First-principles data

PET-MAD-S 1.6+D3(BJ) (machine-learned potential) run on Ga8Se5S3 in P3m1, #156 finished: cell volume V = 371.3 Å³, number of formula units Z = 1
DFT-r2SCAN run on La2InO2 in I4/mmm finished: conventional cell volume (10 atoms) = 237.8 Å³, volume per atom = 23.78 Å³
r2SCAN+D3(BJ) run on InB3N4 in Imm2 finished: unit cell volume (Z = 2) = 182.5 Å³
PET-OMat-S (machine-learned potential) run on Ga3Al2Sb5 in Imm2 finished: conventional cell volume = 602.0 Å³, number of formula units Z = 2
DFT-HSE06 run on B2PSb in R3m finished: volume of the conventional unit cell (hexagonal axes, Z = 6) = 352.0 Å³
DFT-r2SCAN run on LaNi4Al3 in R-3m, #166 finished: unit cell volume (hexagonal axes) = 360.6 Å³, number of formula units Z = 3
PET-OMAD-S (machine-learned potential) run on HfZr3 in Pmm2 finished: volume of the unit cell = 89.05 Å³, number of atoms in the cell = 4, volume per atom = 22.26 Å³
DFT-PBEsol run on YSc3AlN5 in Cm, #8 finished: volume of the conventional unit cell = 226.6 Å³, number of atoms in the cell = 20
PBE+D3(BJ) run on Pb4C3Ge in P-4m2, #115 finished: unit cell volume (8 atoms) = 174.1 Å³
DFT-HSE06 run on Cr2Mo5 in C2/m, #12 finished: unit cell volume (14 atoms) = 200.0 Å³
PET-OMat-S+D3(BJ) (machine-learned potential) run on KGaSe2 in C2/c finished: cell volume V = 460.6 Å³, number of atoms in the cell = 16, volume per atom = 28.79 Å³
DFT-HSE06 run on barium orthosilicate in I4/mmm, #139 finished: unit cell volume (14 atoms) = 194.4 Å³